## amorphous (ZnO)$_{0.883}$(Ga$_2$O$_3$)$_{0.117}$
r²SCAN+rVV10 results
remark: a learned potential made the glass; this method failed its lab check; its conductivities tend to be low
Allen-Feldman thermal conductivity at 300 K: 0.743 W/mK
thermal diffusivity κ/(ρc) at 300 K: 0.282 mm²/s

## amorphous (Al$_2$O$_3$)$_{0.383}$(BaO)$_{0.355}$(SiO$_2$)$_{0.227}$(B$_2$O$_3$)$_{0.035}$
r²SCAN+rVV10 results
remark: a learned potential made the glass; this method failed its lab check; its conductivities tend to be low
Allen-Feldman thermal conductivity at 300 K: 0.685 W/mK
thermal diffusivity κ/(ρc) at 300 K: 0.362 mm²/s

## amorphous SiO$_{1.854}$N$_{0.098}$
r²SCAN+rVV10 results
remark: a learned potential made the glass; the cells have voids; this method failed its lab check; its conductivities tend to be low
Allen-Feldman thermal conductivity at 300 K: 0.957 W/mK
thermal diffusivity κ/(ρc) at 300 K: 0.575 mm²/s

## amorphous (Al$_2$O$_3$)$_{0.835}$(MgO)$_{0.165}$
r²SCAN+rVV10 results
remark: a learned potential made the glass; this method failed its lab check; its conductivities tend to be low
Allen-Feldman thermal conductivity at 300 K: 1.56 W/mK
thermal diffusivity κ/(ρc) at 300 K: 0.622 mm²/s

## amorphous (Ta$_2$O$_5$)$_{0.739}$(WO$_3$)$_{0.261}$
r²SCAN+rVV10 results
remark: a learned potential made the glass; this method failed its lab check; its conductivities tend to be low
Allen-Feldman thermal conductivity at 300 K: 0.605 W/mK
thermal diffusivity κ/(ρc) at 300 K: 0.297 mm²/s

## amorphous (SiO$_2$)$_{0.667}$(Na$_2$O)$_{0.233}$(K$_2$O)$_{0.1}$
r²SCAN+rVV10 results
remark: a learned potential made the glass; the cells have voids; this method failed its lab check; its conductivities tend to be low
Allen-Feldman thermal conductivity at 300 K: 0.652 W/mK
thermal diffusivity κ/(ρc) at 300 K: 0.342 mm²/s

## amorphous In$_{17}$As$_{35}$Se$_{48}$ (at.%)
r²SCAN+rVV10 results
remark: a learned potential made the glass; this method failed its lab check; its conductivities tend to be low
Allen-Feldman thermal conductivity at 300 K: 0.168 W/mK
thermal diffusivity κ/(ρc) at 300 K: 0.118 mm²/s

## amorphous Zr65Ta29Hf6 oxide
r²SCAN+rVV10 results
remark: a learned potential made the glass; this method failed its lab check; its conductivities tend to be low
Allen-Feldman thermal conductivity at 300 K: 0.904 W/mK
thermal diffusivity κ/(ρc) at 300 K: 0.367 mm²/s